- Ru<sub>2</sub>ZrSn (Fm-3m): r2SCAN meta-GGA stiffness coefficient c<sub>11</sub> 365 GPa, stiffness coefficient c<sub>12</sub> 131 GPa, stiffness coefficient c<sub>44</sub> 113 GPa
- SnGeTeSe (R3m): r2SCAN+rVV10 stiffness coefficient c<sub>11</sub> 58.3 GPa, stiffness coefficient c<sub>12</sub> 20.0 GPa, stiffness coefficient c<sub>13</sub> 15.8 GPa, stiffness coefficient c<sub>33</sub> 20.7 GPa, stiffness coefficient c<sub>44</sub> 10.2 GPa, stiffness coefficient c<sub>14</sub> -6.2 GPa
- BaCaAs<sub>2</sub>O<sub>7</sub> (P-1): r2SCAN meta-GGA stiffness coefficient c<sub>44</sub> 21.9 GPa, stiffness coefficient c<sub>55</sub> 26.9 GPa, stiffness coefficient c<sub>66</sub> 11.5 GPa, stiffness coefficient c<sub>14</sub> 0.8 GPa, stiffness coefficient c<sub>15</sub> -0.7 GPa, stiffness coefficient c<sub>16</sub> 1.1 GPa
- Ca<sub>2</sub>RhGa<sub>6</sub> (C2/m): r2SCAN meta-GGA stiffness coefficient c<sub>46</sub> 14.0 GPa
- KAuO2 (Pmmm): r2SCAN meta-GGA stiffness coefficient c<sub>11</sub> 267 GPa, stiffness coefficient c<sub>12</sub> 13.1 GPa, stiffness coefficient c<sub>13</sub> 45.4 GPa, stiffness coefficient c<sub>22</sub> 52.0 GPa, stiffness coefficient c<sub>23</sub> 29.0 GPa, stiffness coefficient c<sub>33</sub> 125 GPa
- CH₃CoNa₃O₇P₂ (P2₁/m): r2SCAN+rVV10 stiffness coefficient c<sub>11</sub> 52.1 GPa, stiffness coefficient c<sub>12</sub> 35.5 GPa, stiffness coefficient c<sub>13</sub> 31.0 GPa, stiffness coefficient c<sub>22</sub> 94.1 GPa, stiffness coefficient c<sub>23</sub> 35.3 GPa, stiffness coefficient c<sub>33</sub> 105 GPa
- CaAgAuZn<sub>2</sub> (Imm2): r2SCAN meta-GGA stiffness coefficient c<sub>44</sub> 17.8 GPa, stiffness coefficient c<sub>55</sub> 22.3 GPa, stiffness coefficient c<sub>66</sub> 27.1 GPa
- CuZnF5 (P21/c): r2SCAN meta-GGA stiffness coefficient c<sub>44</sub> 24.2 GPa, stiffness coefficient c<sub>55</sub> 29.7 GPa, stiffness coefficient c<sub>66</sub> 15.8 GPa, stiffness coefficient c<sub>15</sub> 4.8 GPa, stiffness coefficient c<sub>25</sub> 19.4 GPa, stiffness coefficient c<sub>35</sub> -9.7 GPa
- SrGaSi (P-6m2): r2SCAN meta-GGA stiffness coefficient c<sub>11</sub> 146 GPa, stiffness coefficient c<sub>12</sub> 41.7 GPa, stiffness coefficient c<sub>13</sub> 21.9 GPa, stiffness coefficient c<sub>33</sub> 89.0 GPa, stiffness coefficient c<sub>44</sub> 41.7 GPa
- LaRuPtGe<sub>2</sub> (P4/nmm): r2SCAN meta-GGA stiffness coefficient c<sub>11</sub> 230 GPa, stiffness coefficient c<sub>12</sub> 98.2 GPa, stiffness coefficient c<sub>13</sub> 107 GPa, stiffness coefficient c<sub>33</sub> 188 GPa, stiffness coefficient c<sub>44</sub> 49.5 GPa, stiffness coefficient c<sub>66</sub> 55.4 GPa
- eldfellite (sodium iron(III) sulfate): r2SCAN+U stiffness coefficient c<sub>44</sub> 33.6 GPa, stiffness coefficient c<sub>55</sub> 22.0 GPa, stiffness coefficient c<sub>66</sub> 41.1 GPa, stiffness coefficient c<sub>15</sub> -12.0 GPa, stiffness coefficient c<sub>25</sub> -10.1 GPa, stiffness coefficient c<sub>35</sub> -7.4 GPa
- Ba<sub>8</sub>Mg<sub>2</sub>Au (C2/m): r2SCAN meta-GGA stiffness coefficient c<sub>46</sub> 1.4 GPa
- Na5Gd4Si4O16F (I-4): r2SCAN meta-GGA stiffness coefficient c<sub>16</sub> -4.0 GPa
- Mg2Mn3O7 (P-1): r2SCAN+U stiffness coefficient c<sub>44</sub> 74.6 GPa, stiffness coefficient c<sub>55</sub> 63.2 GPa, stiffness coefficient c<sub>66</sub> 84.8 GPa, stiffness coefficient c<sub>14</sub> 1.4 GPa, stiffness coefficient c<sub>15</sub> 11.3 GPa, stiffness coefficient c<sub>16</sub> 10.5 GPa
- C6H12CaO12Zn (C2/c): r2SCAN+rVV10 stiffness coefficient c<sub>46</sub> 1.0 GPa
- LaMgGa<sub>6</sub> (Pmm2): r2SCAN meta-GGA (remark: elastically unstable) stiffness coefficient c<sub>11</sub> 91.0 GPa, stiffness coefficient c<sub>12</sub> 40.6 GPa, stiffness coefficient c<sub>13</sub> 59.1 GPa, stiffness coefficient c<sub>22</sub> 88.0 GPa, stiffness coefficient c<sub>23</sub> 56.1 GPa, stiffness coefficient c<sub>33</sub> 61.8 GPa
- Y<sub>4</sub>ZrAl<sub>5</sub> (P4/mmm): r2SCAN meta-GGA stiffness coefficient c<sub>11</sub> 80.6 GPa, stiffness coefficient c<sub>12</sub> 75.0 GPa, stiffness coefficient c<sub>13</sub> 56.9 GPa, stiffness coefficient c<sub>33</sub> 99.4 GPa, stiffness coefficient c<sub>44</sub> 68.0 GPa, stiffness coefficient c<sub>66</sub> 72.6 GPa
- GaIrO<sub>4</sub> (I4<sub>1</sub>md): r2SCAN meta-GGA stiffness coefficient c<sub>11</sub> 458 GPa, stiffness coefficient c<sub>12</sub> 58.1 GPa, stiffness coefficient c<sub>13</sub> 171 GPa, stiffness coefficient c<sub>33</sub> 479 GPa, stiffness coefficient c<sub>44</sub> 117 GPa, stiffness coefficient c<sub>66</sub> 39.6 GPa
- LaPdAl<sub>11</sub> (C2/m): r2SCAN meta-GGA stiffness coefficient c<sub>46</sub> -9.9 GPa
- NiCu<sub>4</sub>Au (C2/m): r2SCAN meta-GGA stiffness coefficient c<sub>11</sub> 241 GPa, stiffness coefficient c<sub>12</sub> 157 GPa, stiffness coefficient c<sub>13</sub> 128 GPa, stiffness coefficient c<sub>22</sub> 201 GPa, stiffness coefficient c<sub>23</sub> 151 GPa, stiffness coefficient c<sub>33</sub> 220 GPa
- sarcopside-type ferrous phosphate: r2SCAN+U stiffness coefficient c<sub>44</sub> 54.6 GPa, stiffness coefficient c<sub>55</sub> 40.0 GPa, stiffness coefficient c<sub>66</sub> 34.7 GPa, stiffness coefficient c<sub>15</sub> -23.2 GPa, stiffness coefficient c<sub>25</sub> -14.1 GPa, stiffness coefficient c<sub>35</sub> -12.0 GPa
- Co(SO4)2 (P1): r2SCAN+U stiffness coefficient c<sub>11</sub> 48.1 GPa, stiffness coefficient c<sub>12</sub> 18.1 GPa, stiffness coefficient c<sub>13</sub> 30.2 GPa, stiffness coefficient c<sub>22</sub> 44.5 GPa, stiffness coefficient c<sub>23</sub> 25.9 GPa, stiffness coefficient c<sub>33</sub> 54.4 GPa
- C12H13CdCl2N5 (P-1): r2SCAN+rVV10 stiffness coefficient c<sub>24</sub> -2.6 GPa, stiffness coefficient c<sub>25</sub> -0.2 GPa, stiffness coefficient c<sub>26</sub> -6.1 GPa, stiffness coefficient c<sub>34</sub> -5.7 GPa, stiffness coefficient c<sub>35</sub> 1.8 GPa, stiffness coefficient c<sub>36</sub> 0.5 GPa
- NaFe(SO<sub>4</sub>)F·2H<sub>2</sub>O (P2<sub>1</sub>/m): r2SCAN+U stiffness coefficient c<sub>11</sub> 72.6 GPa, stiffness coefficient c<sub>12</sub> 36.9 GPa, stiffness coefficient c<sub>13</sub> 30.5 GPa, stiffness coefficient c<sub>22</sub> 92.1 GPa, stiffness coefficient c<sub>23</sub> 32.9 GPa, stiffness coefficient c<sub>33</sub> 69.1 GPa